Simulation summary

formula; symmetry; method; result
Ba2ClN; R-3m; GGA-PBE; volume of the conventional unit cell (hexagonal axes, Z = 3) 338.4 Å³
CrTiO3; P-1; r2SCAN+U+rVV10; "cell volume 102.2 Å³; number of atoms in the cell 10"